Simulation summary

Q: What does HSE06+BSE give for BaNiO₃ (barium nickel trioxide) (No. 186) (+2% biaxial strain in (0001), no Poisson relaxation)?
A: The lowest dipole-allowed exciton energy is 2.684 eV.